Q: What does rMS-RPBEl give for Au3Ge (space group No. 221)?
A: The cell volume V (Z = 1) is 69.83 Å³.

Q: What does r²SCAN give for Bi2O2S (space group No. 58)?
A: The conventional cell volume (Z = 2) is 180.6 Å³ and the volume per atom is 18.06 Å³.

Q: What does PBEsol give for AgSn2 (space group No. 166)?
A: The unit cell volume (hexagonal axes) is 223.2 Å³, the number of formula units Z is 3 and the volume per atom is 24.80 Å³.

Task: estimate the PET-OMat-S (machine-learned potential) result for CdSiAs2 (space group Cm).
Answer: cell volume 206.1 Å³, number of formula units Z 2 and volume per atom 25.77 Å³

Task: estimate the r²SCAN result for CeDyN2 (space group No. 166).
Answer: volume of the conventional unit cell (hexagonal axes, Z = 3) 185.4 Å³

Task: estimate the MS2 result for NiB (space group No. 63).
Answer: volume of the conventional unit cell (8 atoms) 63.04 Å³ and volume per atom 7.880 Å³

Q: What does r2SCAN+rVV10 give for GeMoSe5 (space group No. 14)?
A: The volume of the unit cell is 1492 Å³ and the number of formula units Z is 8.

Task: estimate the PET-OMat-S+D3(BJ) (machine-learned potential) result for In2GaAl2N5 (space group No. 8).
Answer: unit cell volume 250.6 Å³, number of formula units Z 2 and volume per atom 12.53 Å³

Task: estimate the r2SCAN+rVV10 result for Ba3(CN2)Cl4 (space group No. 166).
Answer: unit cell volume (hexagonal axes) 821.4 Å³, number of atoms in the cell 30 and volume per atom 27.38 Å³

Q: What does r²SCAN give for Rb3P (space group No. 194)?
A: The cell volume V (Z = 2) is 324.9 Å³ and the volume per atom is 40.62 Å³.

Task: estimate the r²SCAN result for zinc-blende BeS.
Answer: conventional cell volume (8 atoms) 115.7 Å³ and volume per atom 14.46 Å³

Task: estimate the PBE result for SrCa2Ni3O6 (space group No. 65).
Answer: unit cell volume 290.9 Å³, number of atoms in the cell 24 and volume per atom 12.12 Å³

Q: What does HISS give for PtCuAsS2 (space group No. 36)?
A: The unit cell volume (20 atoms) is 345.4 Å³.

Q: What does HSE06 give for InBPAs (space group No. 25)?
A: The unit cell volume (Z = 2) is 156.4 Å³.

Q: What does HSE06 give for TiV2O6 (space group No. 8)?
A: The conventional cell volume is 194.9 Å³ and the number of atoms in the cell is 18.

Q: What does PBEsol give for YGa3As2N2 (space group No. 25)?
A: The volume of the conventional unit cell is 140.3 Å³ and the number of formula units Z is 1.

Q: What does OFR2 give for CuCd2GaTe4 (space group No. 82)?
A: The unit cell volume (Z = 2) is 483.6 Å³.

Q: What does r2SCAN+rVV10 give for GaSnSbSe5 (space group No. 62)?
A: The conventional cell volume (Z = 4) is 893.8 Å³.

Task: estimate the r2SCAN+U result for Rb2NaNiF6 (space group No. 139).
Answer: volume of the conventional unit cell (Z = 2) 289.0 Å³

Task: estimate the vdW-DF2 result for CuSbBr4 (space group No. 10).
Answer: conventional cell volume (6 atoms) 184.4 Å³ and volume per atom 30.73 Å³

Task: estimate the r2SCAN+rVV10 result for NiCoFe2Se8 (space group No. 3).
Answer: cell volume V 204.2 Å³, number of atoms in the cell 12 and volume per atom 17.02 Å³

Task: estimate the AM05 result for Pb3Si5 (space group Amm2).
Answer: unit-cell volume (Z = 2) 428.8 Å³ and volume per atom 26.80 Å³

Task: estimate the WC result for Ba2SnTiO6 (space group No. 225).
Answer: conventional cell volume 538.4 Å³ and number of atoms in the cell 40

Q: What does r2SCAN+rVV10 give for HgIn6Te4 (space group No. 2)?
A: The unit cell volume (Z = 1) is 334.7 Å³.

Q: What does revPBE give for BeCd2ZnSe4 (space group No. 6)?
A: The conventional cell volume (Z = 1) is 206.8 Å³.

Task: estimate the rigid-ion Morse (force field) result for TiO2 (space group No. 152).
Answer: conventional cell volume (9 atoms) 172.7 Å³

Task: estimate the LDA result for TaAgCu2 (space group P4/mmm).
Answer: conventional cell volume 55.43 Å³ and number of formula units Z 1

Q: What does r2SCAN+rVV10 give for RbScCl3 (space group No. 74)?
A: The unit cell volume is 525.6 Å³ and the number of atoms in the cell is 20.

Task: estimate the r²SCAN result for Pt4Ga3Ge5 (space group No. 215).
Answer: unit cell volume (12 atoms) 213.4 Å³ and volume per atom 17.78 Å³

Q: What does PET-OMat-S (machine-learned potential) give for Ru4NiCu3Al8 (space group No. 38)?
A: The unit cell volume (32 atoms) is 425.8 Å³.

Q: What does HSE06 give for Ag2CuVTe4 (space group No. 111)?
A: The unit cell volume (Z = 1) is 251.9 Å³.

Q: What does PBE give for Ag2Bi (space group P6/mmm)?
A: The cell volume V is 68.33 Å³ and the number of formula units Z is 1.